1. Sr2PuNbO6 in C2/m, no. 12: DFT (r2SCAN) Nb–O nearest-neighbor distance 2.00 Å, Pu–O nearest-neighbor distance 2.29 Å, Sr–O nearest-neighbor distance 2.52 Å
2. Cs2PbNiBr6 in Fm-3m, no. 225: r²SCAN+U+rVV10 Ni–Br nearest-neighbor distance 2.56 Å, Pb–Br nearest-neighbor distance 2.95 Å, Cs–Br nearest-neighbor distance 3.90 Å
3. LiFe(AsO4)(OH) in P-1, no. 2: r²SCAN+U H–O nearest-neighbor distance 0.98 Å, As–O nearest-neighbor distance 1.68 Å, Fe–O nearest-neighbor distance 1.94 Å, Li–O nearest-neighbor distance 2.00 Å
4. Ca8RhZn2 in C2/m, no. 12: DFT (r2SCAN) Ca–Rh nearest-neighbor distance 2.90 Å, Ca–Zn nearest-neighbor distance 3.06 Å
5. CaLaPtSi3 in Fmmm, no. 69: DFT (r2SCAN) Pt–Si nearest-neighbor distance 2.36 Å, dNN(Si–Si) 2.37 Å, Ca–Si nearest-neighbor distance 3.21 Å, La–Si nearest-neighbor distance 3.22 Å
6. GdErCl6 in C2, no. 5: r²SCAN+rVV10 Er–Cl nearest-neighbor distance 2.61 Å, Gd–Cl nearest-neighbor distance 2.67 Å
7. CaMgIrGe2 in I-4m2, no. 119: DFT (r2SCAN) dNN(Ge–Ge) 2.53 Å, Ir–Ge nearest-neighbor distance 2.56 Å, Mg–Ge nearest-neighbor distance 2.56 Å, Ca–Ge nearest-neighbor distance 3.17 Å
8. BiSnSe2I in P21/m, no. 11: r²SCAN+rVV10 Sn–Se nearest-neighbor distance 2.76 Å, Bi–Se nearest-neighbor distance 2.88 Å, Bi–I nearest-neighbor distance 3.13 Å
9. Ba2AmIrO6 in Fm-3m, no. 225: DFT (r2SCAN) Ir–O nearest-neighbor distance 1.99 Å, Am–O nearest-neighbor distance 2.22 Å, Ba–O nearest-neighbor distance 2.98 Å
10. Na2HgSnTe4 in C2, no. 5: r²SCAN+rVV10 Sn–Te nearest-neighbor distance 2.75 Å, Hg–Te nearest-neighbor distance 2.82 Å, Na–Te nearest-neighbor distance 3.04 Å
11. Sr4Bi6O19 in I23, no. 197: DFT (r2SCAN) Bi–O nearest-neighbor distance 2.08 Å, Sr–O nearest-neighbor distance 2.41 Å
12. CaMgAgAu in F-43m, no. 216: DFT (r2SCAN) Ca–Au nearest-neighbor distance 3.01 Å, Mg–Ag nearest-neighbor distance 3.01 Å
13. NaCeSeS in R3m, no. 160: r²SCAN+rVV10 Ce–S nearest-neighbor distance 2.86 Å, Ce–Se nearest-neighbor distance 2.97 Å, Na–S nearest-neighbor distance 2.99 Å
14. VPd3Au2 in C2/m, no. 12: DFT (r2SCAN) V–Pd nearest-neighbor distance 2.65 Å, Pd–Au nearest-neighbor distance 2.72 Å, dNN(Au–Au) 2.83 Å
15. C18H16N2S2 in P21/c, no. 14: r²SCAN+rVV10 C–H nearest-neighbor distance 1.08 Å, C–N nearest-neighbor distance 1.34 Å, dNN(C–C) 1.39 Å, C–S nearest-neighbor distance 1.75 Å
16. ScZrAu2 in Pm, no. 6: DFT (r2SCAN) Zr–Au nearest-neighbor distance 2.82 Å, Sc–Au nearest-neighbor distance 2.84 Å
17. BaCoIrAs2 in I-4m2, no. 119: DFT (r2SCAN) Co–As nearest-neighbor distance 2.40 Å, Ir–As nearest-neighbor distance 2.40 Å, Ba–As nearest-neighbor distance 3.45 Å
18. TbWO4Br in P-1, no. 2: DFT (r2SCAN) W–O nearest-neighbor distance 1.76 Å, Tb–O nearest-neighbor distance 2.27 Å, Tb–Br nearest-neighbor distance 2.91 Å
19. NdSm4N5 in I4, no. 79: DFT (r2SCAN) Sm–N nearest-neighbor distance 2.49 Å, Nd–N nearest-neighbor distance 2.51 Å
20. Am2O2Br in C2/m: DFT (r2SCAN) Am–O nearest-neighbor distance 2.27 Å, Am–Br nearest-neighbor distance 3.30 Å
21. TlBaTaSe4 in P21/m: r²SCAN+rVV10 Ta–Se nearest-neighbor distance 2.38 Å, Ba–Se nearest-neighbor distance 3.27 Å, Tl–Se nearest-neighbor distance 3.36 Å
22. KAgTeI6 in P312: r²SCAN+rVV10 Te–I nearest-neighbor distance 2.96 Å, Ag–I nearest-neighbor distance 3.01 Å, K–I nearest-neighbor distance 3.44 Å
23. Tl3Ca2CeSe6 in C2/m: r²SCAN+rVV10 Ce–Se nearest-neighbor distance 2.85 Å, Ca–Se nearest-neighbor distance 2.95 Å, Tl–Se nearest-neighbor distance 3.19 Å
24. Sr3RuO6 in P21/c, no. 14: DFT (r2SCAN) Ru–O nearest-neighbor distance 1.91 Å, Sr–O nearest-neighbor distance 2.40 Å
25. Ga2Te3 (gallium sesquitelluride) in C2/m, no. 12: r²SCAN+rVV10 Ga–Te nearest-neighbor distance 2.57 Å
26. Cu4ZnFeGe2S8 in Amm2, no. 38: DFT (r2SCAN) Ge–S nearest-neighbor distance 2.26 Å, Cu–S nearest-neighbor distance 2.28 Å, Fe–S nearest-neighbor distance 2.32 Å, Zn–S nearest-neighbor distance 2.35 Å
27. RbCuPuCl5 in C2/c, no. 15: r²SCAN+U Cu–Cl nearest-neighbor distance 2.31 Å, Pu–Cl nearest-neighbor distance 2.73 Å, Rb–Cl nearest-neighbor distance 3.20 Å
28. Y8Si3Te4S in R-3m, no. 166: r²SCAN+rVV10 Y–Si nearest-neighbor distance 2.84 Å, Y–S nearest-neighbor distance 2.88 Å, Y–Te nearest-neighbor distance 3.11 Å
29. Tl4Ca3F10 in I4/mmm, no. 139: DFT (r2SCAN) Ca–F nearest-neighbor distance 2.22 Å, Tl–F nearest-neighbor distance 2.55 Å
30. CsMn2SbCl8 in R32, no. 155: r²SCAN+U+rVV10 Mn–Cl nearest-neighbor distance 2.28 Å, Sb–Cl nearest-neighbor distance 2.68 Å, Cs–Cl nearest-neighbor distance 3.67 Å
31. UPuNiPt in F-43m, no. 216: DFT (r2SCAN) Pu–Ni nearest-neighbor distance 2.84 Å, U–Pt nearest-neighbor distance 2.84 Å
32. Rb4LaNp3O12 in Im-3m, no. 229: DFT (r2SCAN) Np–O nearest-neighbor distance 1.98 Å, La–O nearest-neighbor distance 2.38 Å, Rb–O nearest-neighbor distance 3.08 Å